| formula | space group | theory | result |
|---|---|---|---|
| Au2 Ga1 Mg3 | #71 | r²SCAN | zz component of the Ga electric-field-gradient tensor in its principal axis system -3.08 ×10²¹ V/m²; asymmetry parameter of the electric field gradient at Ga 0.30; Ga quadrupolar coupling magnitude 12.7 MHz; position of the highest-frequency peak in the gallium NQR spectrum 6.46 MHz |
| SrScIn2 | Pmma | r²SCAN | CIE 1976 lightness 79; a* -2; yellowness (b*) 3; CIELAB chroma C* 4 |